{"compound": "BaPdAs", "space_group": "P-6m2", "method": "r²SCAN", "conventional cell volume [Å³]": 78.63, "number of formula units Z": 1}